DFT results

Task: estimate the r²SCAN+rVV10 result for BaSrMgBi$_{2}$ (Cmc2$_{1}$).
Answer: cell volume V (20 atoms) 738.2 Å³

Q: What does PET-OMat-S (machine-learned potential) give for VRuCuAu (Pmmm)?
A: The cell volume V (Z = 1) is 56.42 Å³.

Q: What does r2SCAN meta-GGA give for Sr$_{2}$AlIrS$_{5}$ (Pca2$_{1}$)?
A: The cell volume V is 1549 Å³ and the number of atoms in the cell is 72.

Task: estimate the WC result for AgAlS2 (P3m1).
Answer: cell volume V (Z = 1) 72.30 Å³ and volume per atom 18.08 Å³